Q: What does r2SCAN meta-GGA give for orthorhombic Ga2BaO4 [No. 40]?
A: The Ba-site V_zz is 13.8 ×10²¹ V/m², the EFG asymmetry parameter η at the Ba site is 0.13, the Ba quadrupolar coupling constant C_Q (absolute value) is 78.9 MHz, the Ba NQR frequency ν_NQR (highest line) is 39.6 MHz, the Ga-site V_zz is 1.98 ×10²¹ V/m² and the EFG asymmetry parameter η at the Ga site is 0.42.

Q: What does r2SCAN meta-GGA give for LaC [I4/mmm]?
A: The E_form is 0.24 eV/atom.